Q: What does hybrid DFT (HSE06) give for As substituting for Se (site 1 of 3) in Hg4Zn2Se3Te3 (space group Pm) (1 in 6) (remark: doubtful: it includes the strain energy of another functional's geometry)?
A: The substitution energy E$_{sub}$ is 1.40 eV.

Task: estimate the vdW-DF3-opt2 result for Ag$_2$CaSn (space group P4/mmm).
Answer: density of states N(E) averaged over approximately E$_F$ ± 0.2 eV 0.428 states/eV per atom

Q: What does r2SCAN+rVV10 give for AlK$_2$P$_2$Rb (space group Ibam)?
A: The absolute value of eQV_zz/h at the potassium nucleus is 4.93 MHz, the highest zero-field quadrupole resonance frequency of the K nuclei is 2.64 MHz, the principal EFG component V$_{zz}$ at the Al site is -0.34 ×10²¹ V/m², the EFG asymmetry (Al) is 0.78, the absolute value of eQV_zz/h at the aluminum nucleus is 1.19 MHz and the highest zero-field quadrupole resonance frequency of the Al nuclei is 0.326 MHz.

Task: estimate the r2SCAN+rVV10 result for Im-3m Li(100) on P63mc KSnAs(10-10) (remark: this method failed a lab check: work of separation).
Answer: W$_{sep}$ 0.93 J m-2

Q: What does DFT (r2SCAN) give for Mg3Pd (space group Pmmn)?
A: The unscreened free-carrier plasma energy ħω_p is 6.45 eV, the lowest of the three principal unscreened plasma energies is 5.74 eV, the lowest plasmon energy is 11.22 eV, the −ε′/ε″ (633 nm) is 0.81, the fraction of incident sunlight absorbed by an opaque specimen is 24 % and the luminous transmittance T$_{lum}$ for a 10 nm thin film is 30 %.

Task: estimate the DFT (r2SCAN) result for GaKO$_7$P$_2$ (space group P2$_1$/c).
Answer: principal EFG component V$_{zz}$ at the K site -1.43 ×10²¹ V/m², EFG asymmetry (K) 0.14, absolute value of eQV_zz/h at the potassium nucleus 2.08 MHz, highest zero-field quadrupole resonance frequency of the K nuclei 1.04 MHz, principal EFG component V$_{zz}$ at the Ga site -1.04 ×10²¹ V/m² and EFG asymmetry (Ga) 0.38

Task: estimate the r2SCAN+rVV10 with HSE06 band edges result for R-3m RbYS2(10-14) on Pnma MoO3(100).
Answer: VBO (film relative to the substrate) 2.65 eV and CBO (film relative to the substrate) 2.66 eV

Q: What does DFT (r2SCAN) give for CLa$_2$Ru$_2$Sn$_2$ (space group C2/m)?
A: The elastic stiffness C11 is 165 GPa, the elastic stiffness C12 is 58.5 GPa, the elastic stiffness C13 is 45.2 GPa, the elastic stiffness C22 is 168 GPa, the elastic stiffness C23 is 76.9 GPa and the elastic stiffness C33 is 118 GPa.